DFT results

formula & symmetry & method & result \\
\hline
RaO & P63/mmc & DFT-r2SCAN & cell volume V (Z = 2) 90.68 Å³; volume per atom 22.67 Å³ \\
Cs1 F3 Pd1 & Pm-3m & DFT-r2SCAN & cell volume V 83.40 Å³; number of atoms in the cell 5 \\
Ac1 Ir1 Zn1 & P6$_3$/mmc & DFT-r2SCAN & cell volume V 141.1 Å³; number of formula units Z 2 \\
Cl6 K1 Li1 Pu1 & P-31c & r²SCAN+rVV10 & cell volume V 514.3 Å³; number of formula units Z 2 \\
Pd3AuSn & Cmcm & DFT-r2SCAN & cell volume V (Z = 4) 337.0 Å³ \\
Mg3Si(BO3)2(CO3)2 & R-3 & r²SCAN+rVV10 & cell volume V (hexagonal axes) 1034 Å³; number of atoms in the cell 120; volume per atom 8.620 Å³ \\
Mg2Sc6O & Fm-3m & PBEsol+U & cell volume V (Z = 4) 730.7 Å³; volume per atom 20.30 Å³ \\
Al4 As1 P3 & R3m & DFT-PBEsol & cell volume V (hexagonal axes) 504.7 Å³; number of formula units Z 3 \\
Hf1 O7 Sr3 Ti1 & I4mm & DFT-PBE & cell volume V 340.0 Å³; number of atoms in the cell 24 \\
HfMoO5 & Pmn21 & PET-MAD-S 1.6 (machine-learned potential) & cell volume V 200.1 Å³; number of atoms in the cell 14 \\
Cu2Sb-type manganese aluminum germanide & - & DFT-r2SCAN & cell volume V 89.46 Å³; number of formula units Z 2; volume per atom 14.91 Å³ \\
KO3Br & R3m & SevenNet-0 (machine-learned potential) & cell volume V (hexagonal axes, Z = 3) 277.7 Å³ \\
H3 I3 Se3 Ti2 Zr1 & Cm & HSE06+D3 & cell volume V 458.8 Å³; number of atoms in the cell 24 \\
EuBe(BF4)F3 & R3m & DFT-r2SCAN & cell volume V (hexagonal axes) 378.6 Å³; number of formula units Z 3; volume per atom 12.62 Å³ \\
NbP (niobium phosphide) & P-6m2 & DFT-r2SCAN & cell volume V (Z = 1) 32.04 Å³ \\
Se1 Te2 Ti3 & R32 & DFT-PBEsol & cell volume V (hexagonal axes) 344.6 Å³; number of formula units Z 3 \\
sellaite (magnesium fluoride) & - & DFT-HSE06 & cell volume V 65.80 Å³; number of formula units Z 2 \\
Cd1 Cl6 Rb1 Sb1 & P312 & OFR2 & cell volume V (9 atoms) 282.8 Å³; volume per atom 31.42 Å³ \\
Ge1 Mo2 Si5 W1 & Cm & DFT-PBEsol & cell volume V (18 atoms) 244.8 Å³ \\
Au4 Pd1 Sr1 & P-6m2 & DFT-PBEsol & cell volume V 120.8 Å³; number of atoms in the cell 6 \\
Al2 Au1 Cr1 & Fm-3m & DFT-r2SCAN & cell volume V (16 atoms) 248.0 Å³ \\
Ca2 O4 Pt1 & Pbam & DFT-HSE06 & cell volume V 175.0 Å³; number of formula units Z 2 \\
Ga1 N8 Sc1 Y6 & P2/m & DFT-PBEsol & cell volume V (16 atoms) 213.4 Å³ \\
Pt1 Ru2 & P-62m & MACE-MPA-0 (machine-learned potential) & cell volume V (6 atoms) 85.45 Å³; volume per atom 14.24 Å³ \\
B1 In3 Sb4 & P-43m & PET-OMAD-S (machine-learned potential) & cell volume V 236.6 Å³; number of formula units Z 1 \\
Pb2 S3 Sn1 & P-3m1 & DFT-PBEsol & cell volume V (Z = 1) 150.1 Å³ \\
Ba1 Br4 Cd4 Sb4 Sr3 & Pm & PET-MAD-S 1.6 (machine-learned potential) & cell volume V (16 atoms) 530.1 Å³; volume per atom 33.13 Å³ \\
HfTe2 & P-3m1 & DFT (LDA) & cell volume V 82.14 Å³; number of atoms in the cell 3 \\
Cd2 K1 Sb3 Zn2 & P6$_3$/mmc & r²SCAN+rVV10 & cell volume V (Z = 2) 462.9 Å³; volume per atom 28.93 Å³ \\
Ag2 Ba1 Sb2 & I4/mmm & r²SCAN+rVV10 & cell volume V (Z = 2) 272.3 Å³; volume per atom 27.23 Å³ \\
Cd2 Mg1 Te3 & Cc & DFT-r2SCAN & cell volume V 833.8 Å³; number of atoms in the cell 24 \\
half-Heusler zirconium nickel tin & - & DFT (LDA) & cell volume V 216.7 Å³; number of atoms in the cell 12; volume per atom 18.05 Å³ \\